Task: estimate the r2SCAN meta-GGA result for Nb2FeIn (space group P4/mmm).
Answer: magnetic moment 0.00 μB per formula unit

Task: estimate the r2SCAN+rVV10 result for In3SeS3 (space group R-3m).
Answer: magnetic moment 0.00 μB per formula unit

Task: estimate the PBEsol+SOC result for Pd3Fe (space group P63/mmc).
Answer: magnetic moment 4.16 μB per formula unit

Task: estimate the r2SCAN meta-GGA result for La2IrSi (space group Pmc21).
Answer: magnetic moment 0.00 μB per formula unit

Task: estimate the r2SCAN+rVV10 result for Nb3WSe8 (space group Cm) (remark: the magnetic order is undecided).
Answer: magnetic moment 1.00 μB per formula unit

Q: What does PW91 give for NbMoCo10 (space group R-3) (remark: another spin order may be lower)?
A: The magnetic moment is 9.66 μB per formula unit.

Task: estimate the DFT (PBE) result for LiCrF4 (space group P2/c).
Answer: magnetic moment 3.0 μB per formula unit

Q: What does r2SCAN+rVV10 give for K2EuMgSb2 (space group Pmc21)?
A: The magnetic moment is 7.00 μB per formula unit.

Q: What does r2SCAN meta-GGA give for YFe4Ge2 (space group P42/mnm)?
A: The magnetic moment is 9.90 μB per formula unit.

Task: estimate the r2SCAN+rVV10 result for Zr2(CN2)N2 (space group P-3m1).
Answer: magnetic moment 0.00 μB per formula unit

Task: estimate the v2-sregTM result for IrCo2Cu2Al (space group Imm2) (remark: another spin order may be lower).
Answer: magnetic moment 3.32 μB per formula unit

Task: estimate the r2SCAN meta-GGA result for MgCrN2 (space group R-3m).
Answer: magnetic moment 2.0 μB per formula unit